Simulation summary

SnGe (space group #2), In_Sn (site 2 of 3), substituted fraction x = 1/12; PET-MAD-S 1.6 (machine-learned potential); substitution energy: 0.01 eV
CaCePt2As2 (space group #164); r²SCAN; Ce 5d orbital occupancy per atom: 2.0; occupied Ce 5d band centre relative to EF: -3.02 eV; Ce 4f orbital occupancy per atom: 1.2; occupied Ce 4f band centre relative to EF: -0.36 eV; Pt 5d orbital occupancy per atom: 9.1; occupied Pt 5d band centre relative to EF: -3.33 eV
Ti2Ru3Ga (space group #123); r²SCAN; ħω_p: 4.66 eV; rms electron group velocity at EF: 5.36 ×10⁵ m/s; product of resistivity and mean free path: 13.4 ×10⁻¹⁶ Ω m²; lowest free-carrier plasma energy: 4.64 eV; max. plasma freq.: 4.67 eV; electrical resistivity times electron mean free path (ρ·λ) for transport along the best axis: 11.1 ×10⁻¹⁶ Ω m²
SbAsN6 (space group R3), +1.5% uniaxial strain along [11-20]; PBEsol; lowest optical phonon frequency at Γ (imaginary shown as negative): 119.8 cm⁻¹